At the DFT (r2SCAN) level, Ga2Ba3(110) [C2/c] (18.4 Å film) shows a mean distance to the nearest neighbour of 3.075 Å, a distance between the film's outermost nuclei of 16.83 Å and a shortest distance between two atoms of 2.465 Å.

According to hybrid DFT (HSE06), thorium titanate (ThTi2O6) [C2/c] has a net magnetic moment of 0.00 μB/atom.

According to hybrid DFT (HSE06), Zn_La in a-La0.1818Si0.1818O0.6364 (mean over sites) (remark: this method missed its lab check; a learned potential made the glass; only 2 of 6 sites gave a value) has a vertical level above valence band (charge 0 to -1) of 3.10 eV, a vertical level below conduction band (charge 0 to -1) of 2.81 eV, a vertical level above valence band (charge -1 to 0) of -0.04 eV and a vertical level below conduction band (charge -1 to 0) of 5.96 eV.

According to r2SCAN with spin–orbit coupling, copper(I) fluoride (CuF) [I4_1/amd] has a r2SCAN gap with the coupling of 1.30 eV.

At the r2SCAN+rVV10 level, Rb3SbSe4(111) [Pnma] shows a surface energy of 0.27 J/m2.

According to r2SCAN+rVV10 with HSE06 band edges, C2H9BKN [P2_1/c] (remark: only lower bounds) has a n type limit below conduction band of 1.54 eV.

At the DFT (r2SCAN) level, Rh2Sr13 [P-1] shows a formation energy of -0.13 eV/atom.

At the DFT (r2SCAN) level, Sn3Co2 [R-3c] shows a Curie temperature of 241 K, a mean field temperature of 282 K and a Curie Weiss temperature of 282 K.

As measured, CdSiP2 (I-42d) has a band gap of 2.2 eV. According to HSE06 with spin-orbit coupling, cadmium silicon phosphide chalcopyrite has a calculated band gap of 2.00 eV.

At the r2SCAN with spin–orbit coupling level, valence-band holes in Sn3As4 [P-43m] (remark: The undoped crystal's own electrons and holes change the coefficient by 10 μV/K or more up to 10¹⁹ per cm³ at 900 K, and the second set's often at heavier doping and lower temperature too. Those values hang on the gap, and on giving electrons and holes the same relaxation time. r2SCAN usually makes a gap too narrow. HSE06 gives these bands a gap of 1.09 eV) shows a highest power factor over relaxation time (300 K) of 30 ×10¹⁰ W/(m K² s), a highest power factor over relaxation time (600 K) of 65 ×10¹⁰ W/(m K² s) and a highest power factor over relaxation time (900 K) of 110 ×10¹⁰ W/(m K² s).

According to Boltzmann transport at a constant relaxation time (r2SCAN's bands fitted to HSE06's, with spin-orbit coupling), ScInSe2 [R-3m] (temperature: 600, bands: hse06, doping: 19) has a Seebeck coefficient with 10¹⁹ electrons per cm³ at 600 K from the bands alone of -443 μV/K, a conductivity mass with 10¹⁹ electrons per cm³ at 600 K of 0.73 mₑ, a complexity factor with 10¹⁹ electrons per cm³ at 600 K of 3.5, a peak power factor with electrons at 600 K for 10 fs of 45.2 μW/(cm K²), a peak power factor with electrons at 600 K for 10 fs along the best axis of 64.5 μW/(cm K²) and a ratio of the best axis's peak power factor with electrons at 600 K to the worst axis's at that doping of 6.0.

According to r2SCAN+rVV10, Bi3O2Se3(101) [I4/mmm] (Bi-terminated, with O, Se and Bi beneath) has an empty surface states below conduction bottom of 0.41 eV and a tensile surface stress averaged over directions of 0.5 N/m.